Task: estimate the PBEsol result for the WC/2.6 nm HfO₂/0.4 nm SiO₂ gate stack (cap plane: 1 Y, O plane: 2 N).
Answer: work of separation 6.86 J m-2

Task: estimate the PBE result for an A-type CoSi₂ contact on silicon doped to 3 × 10²⁰ cm⁻³.
Answer: work of separation 2.58 J m-2

Q: What does PBE give for a Σ5(310) W boundary containing B solute?
A: The work of separation is 5.75 J m-2, the Rice–Wang embrittling potency is -0.760 eV per solute, the ΔE_seg of the most weakly bound solute is -4.33 eV and the grain-boundary expansion eGB is 0.408 Å.